Computed values

Crystal, Symmetry, System, Theory, Lowest q = 0 optical phonon frequency ν_opt (minus sign if imaginary) [cm^-1]
In2Te5, "I4/m, No. 87", (001) plane strained biaxially by -4.5%, hybrid DFT (HSE06), 43.54